Simulation summary

## TlCsTe2Se4 in I-42m, #121
hybrid DFT (HSE06) results
calculated band-gap energy: 0.00 eV

## ferroelectric barium aluminate
DFT (r2SCAN) results
relative change in cell parameter a (%) for a relative volume change of 1%: 0.32
percentage change in lattice constant c for a volume change of 1%: 0.35